Calculated properties

Formula & Symmetry & Case & Method & Result & expt. \\
\hline
V-Fe-Rh compound VFe$_4$Rh & Cmmm, orthorhombic & - & DFT (r2SCAN) & average net Bader charge per V atom 0.92 e; average net Bader charge per Fe atom 0.03 e; average net Bader charge per Rh atom -1.02 e & - \\
SrTa2O6 & C2/m & (010) surface, 5.8 Å film & HSEsol & theoretical smallest valence-to-conduction band gap at the same k-point 5.483 eV & bulk SrTa2O6 (orthorhombic, Pnma): band gap = 4.4 eV \\